Simulation summary

In5PdZr [P4/mmm, #123] by r2SCAN → conventional cell volume 155.3 Å³, number of formula units Z 1
NH4GeBr3 [R3, #146] by r2SCAN+rVV10 → volume of the unit cell (hexagonal axes) 526.8 Å³, number of atoms in the cell 27
AlAuHf [P4_122, #91] by r2SCAN → unit cell volume 210.8 Å³, number of atoms in the cell 12
BeMgSi2P4 [I-4, #82] by r2SCAN → unit cell volume (16 atoms) 299.8 Å³, volume per atom 18.74 Å³
GaAlAs2 [P3m1, #156] by PBEsol → unit-cell volume 91.96 Å³, number of atoms in the cell 4, volume per atom 22.99 Å³
Ag2SrSe2 [I4/mmm, #139] by r2SCAN → cell volume 236.0 Å³, number of formula units Z 2
YPdGa [Pnma] by r2SCAN → volume of the conventional unit cell (12 atoms) 235.2 Å³
CrLuNa4O5 [Cmcm, #63] by PBE+U → unit cell volume (44 atoms) 613.8 Å³
YSc5N6 [C2/m, #12] by r2SCAN → volume of the unit cell (Z = 2) 286.8 Å³
SnSi3C2Ge2 [Cm, #8] by PBEsol → unit-cell volume 255.1 Å³, number of formula units Z 2, volume per atom 15.94 Å³
Pb2HfRuO6 [P4/mmm] by SevenNet-l3i5 (machine-learned potential) → volume of the unit cell (Z = 1) 135.5 Å³
Zr2Pb3O7 [I4/mmm, #139] by PBEsol → cell volume (Z = 2) 358.3 Å³, volume per atom 14.93 Å³
BeAl3 [Pm-3m] by r2SCAN → volume of the unit cell 57.00 Å³, number of atoms in the cell 4
Mo2NaS4 [P2/c, #13] by r2SCAN → unit cell volume (14 atoms) 258.7 Å³, volume per atom 18.48 Å³
ScAsO3 [R3c, #161] by r2SCAN → cell volume (hexagonal axes, Z = 6) 374.4 Å³
rubidium graphite [P6/mmm, #191] by PBEsol → unit cell volume 118.5 Å³, number of atoms in the cell 9
Fe5W [P-62m, #189] by SevenNet-0 (machine-learned potential) → volume of the unit cell (Z = 1) 71.01 Å³
copper(I) aluminate [R-3m, #166] by SevenNet-0 (machine-learned potential) → volume of the conventional unit cell (hexagonal axes, Z = 3) 111.9 Å³
Bi3S4 [R-3m, #166] by r2SCAN+D4 → unit-cell volume (hexagonal axes, Z = 3) 554.0 Å³, volume per atom 26.38 Å³
Al3In2AsP4 [R3m, #160] by HISS → volume of the unit cell (hexagonal axes) 679.8 Å³, number of atoms in the cell 30, volume per atom 22.66 Å³
Ru4LuYGe2Si2 [Amm2, #38] by HSE06 → conventional cell volume 335.2 Å³, number of formula units Z 2
Al3Ru [P4_2/mnm, #136] by SevenNet-0 (machine-learned potential) → unit cell volume 278.7 Å³, number of atoms in the cell 16, volume per atom 17.42 Å³
ScNbN2I2 [P-6m2] by MACE-MPA-0 (machine-learned potential) (remark: doubtful: it relaxed to a cell whose proportions differ from the given one's by over 8%) → unit cell volume 124.9 Å³, number of atoms in the cell 6
Zn2Ge2As3P [C2] by r2SCAN → unit cell volume 349.3 Å³, number of formula units Z 2, volume per atom 21.83 Å³